At the r2SCAN level, ScNbZn4 (#216) shows a unscreened plasma energy of free electrons of 3.38 eV, a lowest plasmon of 14.42 eV, a sunlight absorbed by an opaque piece of 46 %, a daylight through a 10 nm film of 23 % and a mean interband ε2 from 800 to 2500 nm of 33.